Calculated properties

Task: estimate the PBEsol result for NaNCO in No. 160 (ε_biax = +1.5% in the (0001) plane).
Answer: effective mass of electrons 0.65 m0

Task: estimate the r2SCAN+D4 result for CaBeO4 in No. 14.
Answer: effective mass of electrons 1.36 m0

Task: estimate the optB88-vdW result for zinc-blende ZnS in No. 216 (+3% equibiaxial strain in (001), other strain components zero).
Answer: effective mass of electrons 0.15 m0
In experiments on unstrained ZnS (zincblende, F-43m), the electron mass is 0.34 m_e (average mass at zone centre).

Task: estimate the r2SCAN+rVV10 result for Ba2CrS2Br2 in No. 139.
Answer: effective mass of electrons 0.65 m0

Q: What does PBE+D3(BJ) give for SiGeN2O in Cc (+2% uniaxial strain along [100])?
A: The effective mass of electrons is 0.42 m0.

Q: What does r²SCAN give for zinc antimonate in No. 136?
A: The effective mass of electrons is 0.26 m0.

Task: estimate the PBEsol result for SrMg2N2 in P-3m1 (-0.8% biaxial strain in the (0001) plane).
Answer: effective mass of electrons 0.20 m0

Q: What does GFN1-xTB (tight binding) give for GaB3N3P in No. 25 (at a pressure of 8 GPa)?
A: The effective mass of electrons is 0.56 m0.

Task: estimate the AM05+U result for ScLa2FeO6 in R-3 (remark: not the ground state; doubtful).
Answer: effective mass of electrons 1.90 m0

Q: What does LDA give for CdCl2-type cadmium(II) bromide (uniaxial strain ε = +1.5% along [11-20])?
A: The effective mass of electrons is 0.23 m0.

Q: What does GLLB-SC give for PbSb2O6-type calcium metaantimonate in No. 162?
A: The effective mass of electrons is 0.50 m0.

Q: What does PBE+SOC give for BeTe in F-43m (-0.5% uniaxial strain along [111])?
A: The effective mass of electrons is 0.36 m0.